DFT results

Crystal & Space group & Case & Method & Remark & Result \\
\hline
tetragonal YCu2Ge2 & I4/mmm, tetragonal & - & r²SCAN & - & mass density 7.19 g cm⁻³; E_hull (compound itself excluded from the hull) -46 meV per atom; cohesive energy of the solid 4.49 eV per atom; N(E_F) 0.22 per eV per atom \\
IrCu & P-6m2 & - & r²SCAN & - & C13 153.2 GPa; C33 383.5 GPa; C44 58.68 GPa; intraband plasma frequency ω_p (isotropic average) 6.117 eV; Drude ħω_p (ab-plane component) 6.866 eV; Drude ħω_p (c-axis component) 4.242 eV \\
orthorhombic Be(BF4)F & P2_12_12_1, orthorhombic & - & r²SCAN & - & E_f -3.20 eV per atom \\
LiHoO2 & P3m1 & - & HSE06 & 4f levels left out & theoretical band gap E_g 6.25 eV \\
rhombohedral Be2BO3F & R32, rhombohedral & temperature: 300 & Boltzmann equation in PET-MAD, on a structure that the potential relaxed and DFT didn't & - & κ_C/(κ_P + κ_C) at 300 K (phonon BTE, ML potential) 1 %; MLIP-BTE ratio of four-phonon to total scattering for heat-conducting modes at T = 300 K 11 %; phonon mean-free-path at a normalised accumulated thermal conductivity of 0.5 at 300 K (Peierls–Boltzmann equation, ML interatomic potential) 11.2 nm \\
rhombohedral Hf2CO & R-3m, rhombohedral & - & MACE-MPA-0 (machine-learned potential) & - & shear modulus (VRH average) 110.2 GPa; E_VRH 281.9 GPa; C11 381.4 GPa; C12 145.1 GPa; C13 119.9 GPa; C33 385.6 GPa \\
orthorhombic NiFeO(AsO4) & Pnma, orthorhombic & - & r2SCAN+U & - & E_f -1.49 eV per atom \\
orthorhombic Th4Pt2Cd3 & Cmmm, orthorhombic & - & PBEsol & - & theoretical band gap E_g 0.00 eV \\
rhombohedral Mg2Pd4PbSi & R-3m, rhombohedral & - & r²SCAN & - & mass density 9.03 g cm⁻³; E_hull (compound itself excluded from the hull) 73 meV per atom; cohesive energy of the solid 3.97 eV per atom; N(E_F) 0.31 per eV per atom \\
orthorhombic potassium nickel phosphate (KNiPO4) & Pna2_1, orthorhombic & - & r2SCAN+U & - & largest atom-resolved magnetic moment 1.66 μ_B; saturation magnetic polarisation J_s 0.00 T; lowest energy among non-FM spin configurations, referenced to FM -3 meV per magnetic atom \\
ZnTe doped to 10^17.5 cm⁻³ with arsenic and grown at 320 °C with the anion chemical potential a fraction 0 of the way from the anion-poor to the anion-rich limit & - & - & HSE (33% exact exchange) with PBEsol spin-orbit shift & - & acceptor ionization energy 0.0481 eV \\
monoclinic Cd3HgCl5Br3 & Cm, monoclinic & 2D slab, 2-layer stack & PBE+D3(BJ) & - & cleavage energy 0.20 J/m2 \\
Ni3Sn4 & C2/m & - & PBE & - & net magnetic moment μ 0.00 μ_B/atom \\
LiBiTe2 & R-3m & - & r2SCAN+rVV10 & - & volume per atom 29.3 Å3/atom \\
cubic Al4SbP3 & P-43m, cubic & - & PET-OMAD-S (machine-learned potential) & - & shear modulus (VRH average) 36.77 GPa; E_VRH 94.33 GPa; maximum zone-centre vibrational frequency of the computational cell 402.7 1/cm; mixing enthalpy with respect to F-43m AlSb and F-43m AlP 49.99 meV per atom; VRH Poisson's ratio 0.283; theoretical Vickers hardness (H_v, empirical model) 5.553 GPa \\
tetragonal NaInS2 & I-42d, tetragonal & - & r²SCAN & - & mass density 3.16 g cm⁻³; E_hull (compound itself excluded from the hull) 38 meV per atom; cohesive energy of the solid 3.41 eV per atom \\